DFT results

We ran r²SCAN on ZnGa2SiN4 (Pmm2, no. 25) and found that its cell volume (8 atoms) is 87.15 Å³ and its volume per atom is 10.89 Å³. We ran revPBE on ordered CdSe0.5Te0.5 (R-3m, no. 166) and found that its cell volume (hexagonal axes) is 320.6 Å³ and its number of atoms in the cell is 12. When Sn3S5Se (P3m1) is calculated with LDA, the cell volume (9 atoms) is 197.5 Å³. We ran r²SCAN on Ba3Hg8Sn3 (C2/m) and found that its cell volume is 814.5 Å³, its number of atoms in the cell is 28 and its volume per atom is 29.09 Å³.